At the PET-OMAD-S (machine-learned potential) level, sulvanite-type Cu3Te4V shows a unit cell volume (Z = 1) of 197.2 Å³.